tetragonal K2NiH4 [I4/mmm, no. 139] | r2SCAN meta-GGA | cell volume (14 atoms): 241.6 Å³
tetragonal Li2BeSiSe4 [I-4, no. 82] | TM | volume of the conventional unit cell: 328.8 Å³ | number of atoms in the cell: 16
trigonal BaGaBi [P3m1, no. 156] | DFT (PBEsol) | cell volume V: 98.21 Å³ | number of atoms in the cell: 3
monoclinic ScInCS [P2/m, no. 10] | PET-OMat-S (machine-learned potential) | unit cell volume (Z = 2): 130.1 Å³